DFT results

Sn₂ZrF₈ (C2/m, monoclinic) | hybrid DFT (HSE06) (remark: doubtful) | mean electron mass 1.18 electron masses
GdMoN₃ (Cmcm, orthorhombic) | DFT (r2SCAN) | mean electron mass 0.89 electron masses
WAlO₄ (C2/m, monoclinic), (100) biaxial strain, ε = +1% | r²SCAN-L (remark: doubtful) | mean electron mass 3.83 electron masses
SrNpTiO₆ (P3̄1c, trigonal) | DFT (r2SCAN) | mean electron mass 15.00 electron masses
monoclinic BaMo₂TeO₉ | DFT (r2SCAN) | mean electron mass 8.40 electron masses
strontium dithionate (R3, rhombohedral) | r²SCAN+D3(BJ) | mean electron mass 0.92 electron masses
MgZnPbTiO₆ (R3, rhombohedral), lattice fixed to that of MgZnPbMnO₆ | DFT (LDA) | mean electron mass 0.48 electron masses
CsKPdGe2 (P-6m2) | TM | mean electron mass 0.31 electron masses